Computed values

PdP2O6 (Pmna) by HSE => electronic permittivity 2.83, refractive index 1.68, birefringence 0.196, reflectance below the gap 0.065, electronic polarisability 11.0 Å³ per formula unit
Ag6(PF6)F6 (R-3) by r²SCAN (remark: may be too low, without LO-TO splitting) => highest phonon frequency 796 cm-1
LaAu$_{12}$ (#139) by r²SCAN => elastic constant (C11) 177 GPa, elastic constant (C12) 108 GPa, elastic constant (C13) 115 GPa, elastic constant (C33) 139 GPa, elastic constant (C44) 24.6 GPa, elastic constant (C66) 10.6 GPa
LaY$_{3}$O$_{6}$ (#5), n-type carriers by HSE06+SOC => highest power factor over relaxation time (300 K) 3.0 ×10¹⁰ W/(m K² s), highest power factor over relaxation time (600 K) 8.0 ×10¹⁰ W/(m K² s), highest power factor over relaxation time (900 K) 13 ×10¹⁰ W/(m K² s)
La$_{4}$Sb$_{2}$PSe (#10) by r2SCAN+rVV10 => resistivity times mean free path along worst axis 33.4 ×10⁻¹⁶ Ω m²
lead plutonium vanadium oxide PbPuV2O8 (C2/m) by r2SCAN+U => electrons per atom (filled shells, Pu 5f) 4.7, band centre from the valence band top (filled shells, Pu 5f) -1.64 eV, electrons per atom (filled shells, V 3d) 2.9, band centre from the valence band top (filled shells, V 3d) -3.67 eV, electrons per atom (filled shells, O 2p) 4.7, band centre from the valence band top (filled shells, O 2p) -2.75 eV
C$_{6}$H$_{6}$N$_{2}$OS$_{2}$ (#4) by r2SCAN+rVV10 => calculated least direct gap 1.93 eV
ZnAuF$_{6}$ (#14), 300 K by r²SCAN => frequency below which heat is carried in 100 nm grains (50%) 51 cm-1, frequency below which heat is carried in 100 nm grains (90%) 120 cm-1